DFT results

tetragonal calcium silver vanadium oxide (CaAg2V4O12) (P4/nbm, No. 125), T = 600 K
functional: r2SCAN meta-GGA
third-order anharmonic force in classically sampled thermal configurations as a percent of the harmonic force: 22
Γ_4ph as a percentage of Γ_total for heat-carrying phonons: 27
percent of lattice heat conduction due to interband phonon tunneling: 53

orthorhombic yttrium hafnium fluoride (YHf2F11) (Ibam, No. 72), T = 300 K
functional: r2SCAN meta-GGA
third-order anharmonic force in classically sampled thermal configurations as a percent of the harmonic force: 16
Γ_4ph as a percentage of Γ_total for heat-carrying phonons: 21
percent of lattice heat conduction due to interband phonon tunneling: 44

HfTeSe (C2/m), at 600 K
functional: r2SCAN+rVV10
third-order anharmonic force in classically sampled thermal configurations as a percent of the harmonic force: 24
Γ_4ph as a percentage of Γ_total for heat-carrying phonons: 10
percent of lattice heat conduction due to interband phonon tunneling: 3

rhombohedral ScP2S6 (R3, No. 146), T = 600 K
functional: r2SCAN+rVV10
third-order anharmonic force in classically sampled thermal configurations as a percent of the harmonic force: 28
Γ_4ph as a percentage of Γ_total for heat-carrying phonons: 12
percent of lattice heat conduction due to interband phonon tunneling: 11

orthorhombic AgB3O5 (Pna2_1, No. 33), T = 300 K
functional: r2SCAN meta-GGA
third-order anharmonic force in classically sampled thermal configurations as a percent of the harmonic force: 11
Γ_4ph as a percentage of Γ_total for heat-carrying phonons: 7
percent of lattice heat conduction due to interband phonon tunneling: 23